Simulation summary

Calculations on SrIrIn3 [P21/m] with r²SCAN yield an energy above hull (E$_{hull}$) of 49 meV/atom, an E$_{coh}$ of 3.67 eV per atom, an electronic DOS g(E$_{F}$) of 0.44 per eV per atom, a γ$_{bare}$ of 5.20 mJ/(mol K²), a volumetric mass density of 8.33 g/cc and an energy of formation including the spin-orbit interaction of -0.446 eV per atom.
With r²SCAN, we obtain for La2RhPd [C2/m] an energy above hull (E$_{hull}$) of 0.0 meV/atom, an E$_{coh}$ of 5.19 eV per atom, an electronic DOS g(E$_{F}$) of 0.61 per eV per atom, a γ$_{bare}$ of 5.76 mJ/(mol K²) and a volumetric mass density of 8.18 g/cc.
With r²SCAN, we obtain for Y$_{2}$FePt$_{3}$Si$_{4}$ [P$\bar{4}$m2, No. 115] an energy above hull (E$_{hull}$) of 0.0 meV/atom, an E$_{coh}$ of 5.89 eV per atom, an electronic DOS g(E$_{F}$) of 0.40 per eV per atom, a γ$_{bare}$ of 9.5 mJ/(mol K²), a volumetric mass density of 9.22 g/cc and an energy of formation including the spin-orbit interaction of -1.025 eV per atom.
With r²SCAN+rVV10, we obtain for Sr6GaN2 [C2/m] an energy above hull (E$_{hull}$) of 76 meV/atom, an E$_{coh}$ of 3.22 eV per atom, an electronic DOS g(E$_{F}$) of 0.28 per eV per atom, a γ$_{bare}$ of 5.94 mJ/(mol K²) and a volumetric mass density of 3.59 g/cc.
Calculations on Y$_{2}$RuPt [P4/mmm, No. 123] with r²SCAN yield an energy above hull (E$_{hull}$) of 0.0 meV/atom, an E$_{coh}$ of 5.90 eV per atom, an electronic DOS g(E$_{F}$) of 0.25 per eV per atom, a γ$_{bare}$ of 2.40 mJ/(mol K²), a volumetric mass density of 9.72 g/cc and an energy of formation including the spin-orbit interaction of -0.830 eV per atom.
Calculations on Ag$_{3}$ZrI$_{2}$Cl$_{6}$ [C2/m, No. 12] with r²SCAN+rVV10 yield an energy above hull (E$_{hull}$) of 40 meV/atom, an E$_{coh}$ of 3.32 eV per atom, an electronic DOS g(E$_{F}$) of 0.63 per eV per atom, a γ$_{bare}$ of 17.8 mJ/(mol K²), a volumetric mass density of 4.57 g/cc and an energy of formation including the spin-orbit interaction of -1.133 eV per atom.
With r²SCAN, we obtain for La$_{6}$Co$_{2}$In [C2/m, No. 12] an energy above hull (E$_{hull}$) of 65 meV/atom, an E$_{coh}$ of 4.09 eV per atom, an electronic DOS g(E$_{F}$) of 0.67 per eV per atom, a γ$_{bare}$ of 14.22 mJ/(mol K²) and a volumetric mass density of 6.91 g/cc.
With r²SCAN, we obtain for Y2MgAl2 [P4/mbm] an energy above hull (E$_{hull}$) of 14 meV/atom, an E$_{coh}$ of 3.82 eV per atom, an electronic DOS g(E$_{F}$) of 0.63 per eV per atom, a γ$_{bare}$ of 7.40 mJ/(mol K²) and a volumetric mass density of 3.47 g/cc.
With r²SCAN, we obtain for WAl$_{5}$ [P6$_{3}$22, No. 182] an energy above hull (E$_{hull}$) of 0.0 meV/atom, an E$_{coh}$ of 4.50 eV per atom, an electronic DOS g(E$_{F}$) of 0.15 per eV per atom, a γ$_{bare}$ of 2.16 mJ/(mol K²), a volumetric mass density of 5.84 g/cc and an energy of formation including the spin-orbit interaction of -0.169 eV per atom. Experiment gives WAl5 (P63) a density of 5.742 g/cm³ (X-ray).
Calculations on Nd$_{5}$Zr$_{3}$Ni$_{16}$As$_{12}$ [P$\bar{6}$2m, No. 189] with r²SCAN yield an energy above hull (E$_{hull}$) of 0.0 meV/atom, an electronic DOS g(E$_{F}$) of 0.50 per eV per atom, a γ$_{bare}$ of 42.5 mJ/(mol K²) and a volumetric mass density of 8.36 g/cc.
With r²SCAN, we obtain for CrNiRh$_{2}$ [I4/mmm, No. 139] an energy above hull (E$_{hull}$) of 59 meV/atom, an E$_{coh}$ of 4.81 eV per atom, an electronic DOS g(E$_{F}$) of 1.06 per eV per atom, a γ$_{bare}$ of 10.04 mJ/(mol K²) and a volumetric mass density of 10.24 g/cc.
Calculations on Y$_{2}$SiSe [C2/c, No. 15] with r²SCAN yield an energy above hull (E$_{hull}$) of 19 meV/atom, an E$_{coh}$ of 5.38 eV per atom, an electronic DOS g(E$_{F}$) of 0.14 per eV per atom, a γ$_{bare}$ of 1.28 mJ/(mol K²) and a volumetric mass density of 4.77 g/cc.
With r²SCAN, we obtain for Mg3MnPt4 [Pmma] an energy above hull (E$_{hull}$) of 40 meV/atom, an E$_{coh}$ of 4.72 eV per atom, an electronic DOS g(E$_{F}$) of 0.21 per eV per atom, a γ$_{bare}$ of 3.92 mJ/(mol K²), a volumetric mass density of 12.29 g/cc and an energy of formation including the spin-orbit interaction of -0.796 eV per atom.
Calculations on La$_{2}$CuZn$_{4}$Si$_{3}$ [P$\bar{4}$m2, No. 115] with r²SCAN yield an energy above hull (E$_{hull}$) of 57 meV/atom, an E$_{coh}$ of 3.64 eV per atom, an electronic DOS g(E$_{F}$) of 0.20 per eV per atom, a γ$_{bare}$ of 4.6 mJ/(mol K²) and a volumetric mass density of 6.23 g/cc.
Calculations on Hf$_{2}$AlB$_{2}$ [Cmmm, No. 65] with r²SCAN yield an energy above hull (E$_{hull}$) of 82 meV/atom, an E$_{coh}$ of 6.49 eV per atom, an electronic DOS g(E$_{F}$) of 0.23 per eV per atom, a γ$_{bare}$ of 2.75 mJ/(mol K²), a volumetric mass density of 10.25 g/cc and an energy of formation including the spin-orbit interaction of -0.751 eV per atom.
Calculations on V6WCr5 [Cmmm] with r²SCAN yield an energy above hull (E$_{hull}$) of 59 meV/atom, an E$_{coh}$ of 4.41 eV per atom, an electronic DOS g(E$_{F}$) of 1.04 per eV per atom, a γ$_{bare}$ of 29.5 mJ/(mol K²), a volumetric mass density of 7.99 g/cc and an energy of formation including the spin-orbit interaction of 0.042 eV per atom.